Simulation summary

With GGA-PBEsol, we obtain for the Zr-Ni compound Zr<sub>8</sub>Ni (I4/mmm) a V/N of 20.5 Å³/atom.
Calculations on Hf<sub>2</sub>TiSnB<sub>4</sub> (hafnium titanium tin boride) (R-3m) with GGA-PBEsol yield a net spin moment of 0.00 Bohr magnetons per atom.